When tetragonal VAcO4 (I41/a, No. 88) is calculated with r2SCAN meta-GGA, the volume of the unit cell is 346.8 Å³, the number of formula units Z is 4 and the volume per atom is 14.45 Å³. When CaNiSi2 (R-3m) is calculated with DFT-LDA, the volume of the conventional unit cell (hexagonal axes, 12 atoms) is 198.7 Å³. We ran RPBE on tetragonal In2PAs (P-4m2, No. 115) and found that its volume of the unit cell is 114.7 Å³, its number of formula units Z is 1 and its volume per atom is 28.67 Å³. We ran r2SCAN+rVV10 on orthorhombic Zn2NH2F3 (Pnma, No. 62) and found that its cell volume V (32 atoms) is 364.5 Å³. We ran PET-OMat-S (machine-learned potential) on tetragonal Al3Rh4W (I4/mmm, No. 139) and found that its volume of the unit cell (16 atoms) is 227.7 Å³. We ran r2SCAN+rVV10 on K2Te5 (Cmce) and found that its unit cell volume (Z = 4) is 1031 Å³ and its volume per atom is 36.82 Å³. We ran r2SCAN meta-GGA on tetragonal HfSiAs (I4/mmm, No. 139) and found that its unit cell volume is 212.6 Å³ and its number of atoms in the cell is 12. We ran r2SCAN meta-GGA on monoclinic HgMgSe2 (Cm, No. 8) and found that its cell volume is 447.2 Å³, its number of formula units Z is 4 and its volume per atom is 27.95 Å³. We ran r2SCAN meta-GGA on rhombohedral ZnK2Rb2P2 (R-3m, No. 166) and found that its volume of the unit cell (hexagonal axes, 21 atoms) is 761.4 Å³. When rhombohedral AlIn3As4 (R3m, No. 160) is calculated with HSE06 hybrid DFT, the volume of the conventional unit cell (hexagonal axes) is 648.5 Å³ and the number of formula units Z is 3. When monoclinic NbBaP2O8 (C2/m, No. 12) is calculated with HSE06 hybrid DFT, the unit-cell volume is 354.8 Å³ and the number of formula units Z is 2. We ran r2SCAN+U on triclinic Ni4Li11Te3O19 (P1, No. 1) and found that its unit cell volume is 349.6 Å³ and its number of atoms in the cell is 37.